Ag2AsS3 (Imm2), (100)-plane biaxial strain: -4.5% | DFT-PBEsol (remark: without LO-TO splitting) | highest phonon wavenumber at q = 0 (without LO–TO splitting): 378 cm⁻¹
Ca5Al2Si2N8 (Pbcn) | DFT-r2SCAN (remark: without LO-TO splitting) | highest phonon wavenumber at q = 0 (without LO–TO splitting): 948 cm⁻¹
Bi2TlO4F (C2/m) | SevenNet-0 (machine-learned potential) (remark: without LO-TO splitting) | highest phonon wavenumber at q = 0 (without LO–TO splitting): 472 cm⁻¹
AuAgPb4 (P4/mmm) | DFT-HSE06 (remark: without LO-TO splitting) | highest phonon wavenumber at q = 0 (without LO–TO splitting): 101 cm⁻¹
CdAl4As4Se (R3m) | DFT-r2SCAN (remark: without LO-TO splitting) | highest phonon wavenumber at q = 0 (without LO–TO splitting): 392 cm⁻¹
ZrTaSi (Imma) | PET-OMAD-S (machine-learned potential) (remark: without LO-TO splitting) | highest phonon wavenumber at q = 0 (without LO–TO splitting): 418 cm⁻¹
Ti2TaAl (Fm-3m) | DFT-PBEsol (remark: without LO-TO splitting) | highest phonon wavenumber at q = 0 (without LO–TO splitting): 317 cm⁻¹
SrEu3Mg4 (P4/mmm) | DFT-PBEsol (remark: without LO-TO splitting) | highest phonon wavenumber at q = 0 (without LO–TO splitting): 185 cm⁻¹
ordered BeHgS0.5Te1.5 (Pmm2), (001)-plane biaxial strain: -2% | DFT-r2SCAN (remark: without LO-TO splitting) | highest phonon wavenumber at q = 0 (without LO–TO splitting): 501 cm⁻¹
La3CoGaS7 (P63) | DFT-r2SCAN (remark: without LO-TO splitting) | highest phonon wavenumber at q = 0 (without LO–TO splitting): 379 cm⁻¹
ordered Sn0.25Si0.75O2 (C2) | MACE-MPA-0 (machine-learned potential) (remark: without LO-TO splitting) | highest phonon wavenumber at q = 0 (without LO–TO splitting): 1141 cm⁻¹
HgBeSe2 (I-42d) | DFT-r2SCAN (remark: without LO-TO splitting) | highest phonon wavenumber at q = 0 (without LO–TO splitting): 483 cm⁻¹
ZnBeSe2 (Pmn21) | DFT-r2SCAN (remark: without LO-TO splitting) | highest phonon wavenumber at q = 0 (without LO–TO splitting): 502 cm⁻¹
MgSc2GeO6 (P-3m1), (0001)-plane biaxial strain: +0.8% | SevenNet-l3i5 (machine-learned potential) (remark: without LO-TO splitting) | highest phonon wavenumber at q = 0 (without LO–TO splitting): 753 cm⁻¹
Na2ZnMnCl6 (R3) | PET-OMat-S (machine-learned potential) (remark: without LO-TO splitting) | highest phonon wavenumber at q = 0 (without LO–TO splitting): 261 cm⁻¹
HfTiRhAg3 (P4mm) | SevenNet-l3i5 (machine-learned potential) (remark: without LO-TO splitting) | highest phonon wavenumber at q = 0 (without LO–TO splitting): 193 cm⁻¹